With PBEsol+U+D3(BJ), we obtain for tetragonal LaLiF4 (space group #123) (remark: doubtful: the cell is unstable against strain in DFT) an elastic constant C11 of 149.3 GPa, an elastic constant C12 of 52.37 GPa, an elastic constant C13 of 26.03 GPa, an elastic constant C33 of 141.4 GPa and an elastic constant C44 of -119.2 GPa.
With PET-OMAD-S (machine-learned potential), we obtain for triclinic NbVO5 (space group #2) a volume of 12.9 Å³ per atom.
With HSE06, we obtain for VAu2 (space group Cmcm) (+2.4% biaxial strain in the (010) plane) a density of states within about 0.4 eV of the Fermi level of 0.337 states/eV per atom.
Calculations on orthorhombic BaCaMgBi2 (space group #36) with r2SCAN yield a powder d of 29.2 pm/V, a largest d with pump and harmonic polarised alike of 59.2 pm/V and a Miller ratio of 0.032 pm/V.
With r2SCAN with spin–orbit coupling, we obtain for Y3Co11B4 (space group P6/mmm) a spin magnetisation of 0.58 T. When it is measured, the saturation moment per atom is 0.261 μB.
Calculations on monoclinic BaPt2Bi2 (space group #11) with r2SCAN+rVV10 yield a resistivity times mean free path along worst axis of 42.5 ×10⁻¹⁶ Ω m².
Calculations on a-Sn11Te89 with r2SCAN+rVV10 (remark: a learned potential made the glass; this method failed its lab check; its conductivities tend to be low) yield a Allen-Feldman thermal conductivity (100 K) of 0.151 W/(m K), a Allen-Feldman thermal conductivity (150 K) of 0.157 W/(m K), a Allen-Feldman thermal conductivity (200 K) of 0.159 W/(m K), a Allen-Feldman thermal conductivity (250 K) of 0.160 W/(m K), a Allen-Feldman thermal conductivity (400 K) of 0.161 W/(m K) and a Allen-Feldman thermal conductivity (500 K) of 0.161 W/(m K).
With HSEsol, we obtain for tetragonal SrPdAl3 (space group #107) a calculated band gap of 0.00 eV.
Calculations on triclinic C19H15OP (space group #2) with r2SCAN+rVV10 yield an energy above hull of 209 meV/atom, a cohesive energy of 5.23 eV/atom and a density of 1.36 g/cm³.
Calculations on FeBe5 (space group F-43m) with r2SCAN yield a states at the Fermi level per eV per atom of its element (Fe 3d) of 1.19.
With r2SCAN, we obtain for AlAm2TaO6 (space group I4/m) (remark: has imaginary modes) a most imaginary phonon frequency of -58 cm-1 and a highest phonon frequency of 797 cm-1.
With r2SCAN+U, we obtain for trigonal MnAs2O6 (space group #162) (at 300 kelvin) a median free path (heat carriers) of 34 nm, a median speed (heat carriers) of 3.6 km/s and a median lifetime (heat carriers) of 10 ps.
With PBEsol, we obtain for monoclinic CuAlSeS (space group #9) a volume of 19.6 Å³ per atom.
Calculations on face-centered cubic Au(111) on top of orthorhombic SiS2(010) with r2SCAN+rVV10 yield a shortest distance across of 3.03 Å and an interface dipole of 0.856 eV.
With r2SCAN with HSE06 band edges, we obtain for Zn vacancy in CdZn3Se4 (space group P-43m) a zero phonon line (electron capture at charge -1) of 1.15 eV, a relaxation energy (electron capture at charge -1) of 0.45 eV, a mean phonon energy (electron capture at charge -1) of 16 meV, a lower bound on the Huang Rhys factor (electron capture at charge -1) of 27.9, a classical barrier to nonradiative capture (electron capture at charge -1) of 0.27 eV and an emission peak if radiative (electron capture at charge -1) of 0.70 eV.
With r2SCAN, we obtain for Ba6Sr3Pt (space group Cmcm) a nearest neighbours (Sr–Pt) of 3.03 Å, a nearest neighbours (Ba–Pt) of 3.09 Å and a nearest neighbours (Ba–Sr) of 4.31 Å.
With HSE06, we obtain for YbCd7Al4As4S8 (space group R3m) a calculated band gap of 1.39 eV.
Calculations on monoclinic Cs2LiCrO4 (space group #9) with r2SCAN+U yield an electron density of states mass of 14 m_e, an effective density of conduction states at 300 K of 1.3e+21 per cm³, a distance to the next conduction band of its spin of 0.00 eV, a distance to the conduction bottom of the other spin of 0.80 eV, a hole mass of 21 m_e and a hole density of states mass of 11 m_e.
Calculations on electrons in monoclinic Ga2Te5 (space group #9) with r2SCAN with spin–orbit coupling (remark: The undoped crystal's own electrons and holes change the coefficient by 10 μV/K or more up to 10¹⁹ per cm³ at 900 K, and the second set's often at heavier doping and lower temperature too. Those values hang on the gap, and on giving electrons and holes the same relaxation time. r2SCAN usually makes a gap too narrow. HSE06 gives these bands a gap of 1.11 eV) yield a Seebeck coefficient at 900 K (doping 1e+18 per cm³) of -330 μV/K, a Seebeck coefficient at 900 K (doping 1e+19 per cm³) of -444 μV/K, a Seebeck coefficient at 900 K (doping 1e+20 per cm³) of -256 μV/K and a Seebeck coefficient at 900 K (doping 1e+21 per cm³) of -73 μV/K.
With r2SCAN, we obtain for LiPd6Te (space group I4/mmm) a volume of 15.3 Å³ per atom.
Calculations on monoclinic Cd2TcBr8 (space group #12) with r2SCAN+rVV10 shifted to the HSE06 gap yield a refractive index at 589 nm (at 19° from a) of 2.31, a refractive index at 589 nm (at 3° from b) of 2.35 and a refractive index at 589 nm (at 19° from c) of 2.41.
With PET-OMat-S (machine-learned potential), we obtain for ZnLaRu2Ge2 (space group P4mm) a lowest optical phonon at the zone centre (negative if imaginary) of 84.12 cm⁻¹.
With r2SCAN, we obtain for Mg4Sb2O9 (space group P-3c1) (at 600 K) a lattice thermal conductivity of 5.1 W/(m K), an isotopically pure lattice thermal conductivity of 5.2 W/(m K), a lattice thermal conductivity in 100 nm grains of 3.8 W/(m K), a lattice thermal diffusivity of 1.5 mm²/s, an isochoric heat capacity of 3.52 MJ/(m³ K) and a heat capacity weighted anharmonic linewidth percent of frequency of 2.7.
With LDA, we obtain for orthorhombic LaPd4Ga (space group #65) (remark: doubtful: it includes the strain energy of another functional's geometry) a formation energy of -0.79 eV per atom.